Q: What does r2SCAN give for Ba3In2P4 [No. 12]?
A: The cell volume is 539.7 Å³, the number of atoms in the cell is 18 and the volume per atom is 29.98 Å³.

Task: estimate the PBEsol result for silver.
Answer: cell volume 66.60 Å³ and number of atoms in the cell 4

Q: What does PET-OMat-S (machine-learned potential) give for LaAl2Ge2 [No. 164]?
A: The cell volume is 113.8 Å³ and the number of atoms in the cell is 5.

Task: estimate the SCAN+rVV10 result for Zn7Ni [No. 225].
Answer: cell volume (32 atoms) 409.9 Å³

Task: estimate the SevenNet-l3i5 (machine-learned potential) result for Zr3Ti3In2C2 [P-4m2].
Answer: cell volume 172.8 Å³ and number of formula units Z 1

Q: What does PBEsol+U give for ordered MgS0.25Te0.75 [No. 156]?
A: The cell volume (8 atoms) is 243.2 Å³.

Task: estimate the PBEsol result for Hf4Zr3ScAl12 [No. 1].
Answer: cell volume 361.6 Å³, number of atoms in the cell 20 and volume per atom 18.08 Å³

Task: estimate the HSEsol result for RbPbBiF6 [I4mm].
Answer: cell volume 310.3 Å³ and number of atoms in the cell 18

Q: What does PBEsol give for Zr3Co2Cu [P4/mmm]?
A: The cell volume is 95.26 Å³, the number of formula units Z is 1 and the volume per atom is 15.88 Å³.

Q: What does r2SCAN give for ZrMnAu2 [No. 225]?
A: The cell volume is 293.9 Å³ and the number of atoms in the cell is 16.

Q: What does r²SCAN+rVV10 give for Ta2NiPdAl2 [No. 12]?
A: The cell volume is 174.4 Å³ and the number of atoms in the cell is 12.

Task: estimate the MACE-MPA-0 (machine-learned potential) result for Cu3Al5 [Pm].
Answer: cell volume (8 atoms) 114.3 Å³

Q: What does HISS give for Hf2TiGe2 [No. 127]?
A: The cell volume (10 atoms) is 177.0 Å³.

Q: What does r²SCANh give for wurtz-stannite Cu2MgSiSe4?
A: The cell volume is 351.4 Å³ and the number of atoms in the cell is 16.

Task: estimate the PBE result for SrNi2Si4 [Fddd].
Answer: cell volume (56 atoms) 1031 Å³

Q: What does r2SCAN give for Nb3SnGe5 [No. 5]?
A: The cell volume (Z = 2) is 305.3 Å³ and the volume per atom is 16.96 Å³.

Task: estimate the r²SCAN0 result for Bi2S2Se [No. 71].
Answer: cell volume 296.0 Å³, number of atoms in the cell 10 and volume per atom 29.60 Å³

Task: estimate the r²SCAN+rVV10 result for InGaScP3 [No. 186].
Answer: cell volume (Z = 2) 286.7 Å³

Task: estimate the r²SCAN+rVV10 result for HfMn5O6 [P-6] (remark: not the ground state).
Answer: cell volume 140.4 Å³ and number of atoms in the cell 12

Q: What does MACE-MPA-0+D3(BJ) (machine-learned potential) give for arsenic tritelluride [No. 12]?
A: The cell volume (Z = 4) is 564.7 Å³ and the volume per atom is 28.23 Å³.

Task: estimate the SevenNet-0 (machine-learned potential) result for V3PdCu [No. 42].
Answer: cell volume (Z = 4) 268.2 Å³

Task: estimate the PET-MAD-S 1.6+D3(BJ) (machine-learned potential) result for Cu2SnBr6 [No. 148].
Answer: cell volume (hexagonal axes) 733.1 Å³, number of formula units Z 3 and volume per atom 27.15 Å³

Task: estimate the r²SCAN+D3(BJ)-ATM result for ScSeO [Cmce].
Answer: cell volume (24 atoms) 367.7 Å³ and volume per atom 15.32 Å³

Q: What does r2SCAN give for CaYPd8B2 [No. 191]?
A: The cell volume (Z = 1) is 190.6 Å³ and the volume per atom is 15.88 Å³.

Task: estimate the HSE12 result for Zr2Fe2Al [No. 71].
Answer: cell volume 159.2 Å³, number of formula units Z 2 and volume per atom 15.92 Å³

Q: What does PET-MAD-S 1.6 (machine-learned potential) give for Pb6SnTe7 [No. 166]?
A: The cell volume (hexagonal axes, 42 atoms) is 1462 Å³.

Task: estimate the HSE06 result for In2Al2As3Bi [No. 160].
Answer: cell volume (hexagonal axes) 665.1 Å³ and number of atoms in the cell 24

Task: estimate the rigid-ion Morse (force field) result for SrAl2ZrO6 [No. 123].
Answer: cell volume (10 atoms) 101.7 Å³

Q: What does r2SCAN give for Li4Mg2ZnNb2S9 [No. 12]?
A: The cell volume (36 atoms) is 618.5 Å³.

Q: What does r²SCAN+rVV10 give for CsFe(CN)3 [Fm-3m]?
A: The cell volume (64 atoms) is 1089 Å³.

Q: What does MEAM (force field) give for Mn2FeCo [No. 38]?
A: The cell volume is 189.7 Å³ and the number of atoms in the cell is 16.

Q: What does SevenNet-l3i5 (machine-learned potential) give for BaCuSnO4 [No. 107]?
A: The cell volume (14 atoms) is 196.9 Å³.